DFT results

When β-HgCrO4 is calculated with r2SCAN, the static permittivity behind the polarons is 10.4. When LiAgSe (P4/nmm) is calculated with r2SCAN, the static permittivity behind the polarons is 15.9.